Simulation summary

Within PBEsol, NaBiS2 [P4/mmm] is found to have a cell volume V (4 atoms) of 89.48 Å³.

Within PBEsol, scandium gallium aluminum nitride (Sc6GaAlN8) [P3m1] is found to have a unit cell volume of 200.6 Å³, a number of formula units Z of 1 and a volume per atom of 12.54 Å³.

Within PBEsol, Cu5AgSn2Sb2 [Pm] is found to have a volume of the conventional unit cell (Z = 1) of 173.3 Å³.

Within HSE06, NaLi2Bi [Fm-3m] is found to have a cell volume V (16 atoms) of 334.6 Å³.

the Au-Cu-Zn compound AuCuZn4 [C2/m] was studied in HSE06, where its unit cell volume equals 174.8 Å³, its number of formula units Z equals 2 and its volume per atom equals 14.56 Å³.

Within r2SCAN+rVV10, potassium radium arsenide (KRaAs) [Pnma] is found to have a cell volume V (12 atoms) of 502.0 Å³.

Within r2SCAN, Zr4AsSe3S2 [C2/m] is found to have a conventional cell volume (Z = 2) of 459.3 Å³.

Within optB88-vdW, the Hf-Zr-Ru-Co compound HfZrRuCo [F-43m] is found to have a volume of the unit cell of 265.9 Å³, a number of atoms in the cell of 16 and a volume per atom of 16.62 Å³.

the In-Sn compound In2Sn5 [Immm] was studied in PBEsol, where its unit-cell volume (14 atoms) equals 374.4 Å³.

lithium yttrium selenide (LiYSe2) [I41/amd] was studied in PBEsol, where its unit cell volume (16 atoms) equals 358.9 Å³.

Within r2SCAN, the Ta-Nb-Ir compound TaNbIr4 [P1] is found to have a conventional cell volume (6 atoms) of 92.29 Å³.

Within Stillinger-Weber (force field), Zn4SeTe2S [Cm] is found to have a unit cell volume of 398.7 Å³, a number of atoms in the cell of 16 and a volume per atom of 24.92 Å³.